Within LDA, CH4P2Te in P21212 (at 0.5 GPa) is found to have a density of electronic states g(E) within roughly 0.4 eV on either side of the Fermi level of 0.130 states/eV per atom. Sc2LaCu in P4mm was studied in LDA (remark: doubtful), where its formation energy equals 0.0 eV/atom. Within HSE06 with spin–orbit coupling, the Ge1−xSnx (x = 0.125)/Si0.5625Ge0.34375Sn0.09375 interface, (001) orientation, at the in-plane lattice constant of Ge is found to have an electron barrier from Ge0.875Sn0.125 into Si0.5625Ge0.34375Sn0.09375 of -0.184 eV, a hole barrier from Ge0.875Sn0.125 into Si0.5625Ge0.34375Sn0.09375 of 0.559 eV and a calculated band gap Eg of Si0.5625Ge0.34375Sn0.09375 of 0.759 eV. Within r2SCAN+rVV10, the monoclinic arsenic trisulfide (010)/cubic cesium hexachloroplumbate(IV) (110) interface is found to have an ideal work of separation (W_sep) of 0.14 J/m^2, a shortest interatomic distance across the interface of 3.16 Å and an interface dipole potential of -0.04 eV. Within r2SCAN+rVV10, Ag2HgSiSe3S in Cm is found to have a band-gap shift per unit pressure of 105 meV/GPa, a calculated band-gap deformation potential dE_g/d ln V of -4.76 eV, a calculated rate of change of the minimum vertical gap with the natural logarithm of volume of -3.81 eV and a bulk modulus of 45.2 GPa. Br2ICl in C2/m (-3% (001) biaxial strain) was studied in HSE06+D3, where its lowest Γ-point phonon frequency excluding acoustic modes (imaginary reported as negative) equals -70.72 cm^-1. Within r2SCAN with HSE06 band edges, Co incorporated on the Sb sublattice (Co(Sb)) in Ag2BiSbSe4 in Imma (optimal growth conditions for forming the defect) (remark: further charges may be stable) is found to have an energy of formation for net charge -1 with the electron chemical potential at the VBM of 0.76 eV, an energy of formation for net charge -2 with the electron chemical potential at the VBM of 1.56 eV, an energy of formation for net charge -3 with the electron chemical potential at the VBM of 2.47 eV and an energy of formation for net charge -4 with the electron chemical potential at the VBM of 3.35 eV. Within r2SCAN, AuSnNb2S4 in P-3m1 (remark: metallic, and in good metals electrons carry most of the heat) is found to have a Pugh's ratio B/G of 2.39, a longitudinal sound velocity vL of 4.56 km/s, a shear sound velocity of 2.36 km/s, a Debye-averaged speed of sound of 2.65 km/s, a TD of 290 K and an amorphous limit of the lattice thermal conductivity of 0.70 W/m-K.